Calculated properties

crystal & functional & remark & result \\
\hline
I-42d CdSnAs2(110) on P-4m2 CdZnTe2(112) [zincblende (110)], fit 2 & HSE06 hybrid DFT & not checked against measurements & barrier height for holes going from CdSnAs$_2$ to CdZnTe$_2$ 0.13 eV; barrier height for electrons going from CdZnTe$_2$ to CdSnAs$_2$ -1.22 eV \\
R-3 NiTiO3(10-11) on I4/mmm Ba2HfS4(001) & r2SCAN+rVV10 with HSE06 band edges & - & barrier height for holes going from NiTiO$_3$ to Ba$_2$HfS$_4$ -0.88 eV; barrier height for electrons going from Ba$_2$HfS$_4$ to NiTiO$_3$ 1.67 eV \\
ZnSe (100) [F-43m]/ZnSnP$_2$ (100) [I-42d] junction, fit 2 & r2SCAN+rVV10 with HSE06 band edges & not checked against measurements & barrier height for holes going from ZnSe to ZnSnP$_2$ -0.22 eV; barrier height for electrons going from ZnSnP$_2$ to ZnSe 0.41 eV \\
CsCl (110) [Pm-3m]/Lu$_2$O$_3$ (110) [Ia-3] junction & r2SCAN+rVV10 with HSE06 band edges & - & barrier height for holes going from CsCl to Lu$_2$O$_3$ -1.35 eV; barrier height for electrons going from Lu$_2$O$_3$ to CsCl -0.482 eV \\
Ta$_3$I$_7$ (001) [Cmce]/BaTiF$_6$ (10-10) [R-3m] junction & r2SCAN+rVV10 with HSE06 band edges & - & barrier height for holes going from Ta$_3$I$_7$ to BaTiF$_6$ 4.86 eV; barrier height for electrons going from BaTiF$_6$ to Ta$_3$I$_7$ -0.53 eV \\
YPtSb (110) [F-43m]/SnO$_2$ (100) [P4$_2$/mnm] junction & r2SCAN+rVV10 with HSE06 band edges & - & barrier height for holes going from YPtSb to SnO$_2$ 3.43 eV; barrier height for electrons going from SnO$_2$ to YPtSb 1.22 eV \\
SrTiO$_3$ (100) [Pm-3m]/AuI (001) [P4$_2$/ncm] junction & r2SCAN+rVV10 with HSE06 band edges & - & barrier height for holes going from SrTiO$_3$ to AuI -0.151 eV; barrier height for electrons going from AuI to SrTiO$_3$ 1.08 eV \\
HfSiO$_4$ (101) [I4$_1$/amd]/LaAlO$_3$ (110) [Pm-3m] junction & r2SCAN+rVV10 with HSE06 band edges & - & barrier height for holes going from HfSiO$_4$ to LaAlO$_3$ -0.73 eV; barrier height for electrons going from LaAlO$_3$ to HfSiO$_4$ 1.69 eV \\
KZnF$_3$ (100) [Pm-3m]/PbS (100) [Fm-3m] junction & r2SCAN+rVV10 with HSE06 band edges & - & barrier height for holes going from KZnF$_3$ to PbS -3.43 eV; barrier height for electrons going from PbS to KZnF$_3$ 2.50 eV \\
GaGeTe (0001) [R-3m]/BaSe$_3$ (101) [P-42$_1$m] junction, fit 2 & r2SCAN+rVV10 with HSE06 band edges & - & barrier height for holes going from GaGeTe to BaSe$_3$ 0.523 eV; barrier height for electrons going from BaSe$_3$ to GaGeTe -0.531 eV \\
SrGd$_2$O$_4$ (101) [Pnma]/GeS$_2$ (001) [P2$_1$/c] junction & r2SCAN+rVV10 with HSE06 band edges & 4f levels left out & barrier height for holes going from SrGd$_2$O$_4$ to GeS$_2$ 0.08 eV; barrier height for electrons going from GeS$_2$ to SrGd$_2$O$_4$ 1.71 eV \\
CsF (100) [Fm-3m]/BaSe$_3$ (100) [P-42$_1$m] junction & r2SCAN+rVV10 with HSE06 band edges & - & barrier height for holes going from CsF to BaSe$_3$ -1.15 eV; barrier height for electrons going from BaSe$_3$ to CsF 4.33 eV \\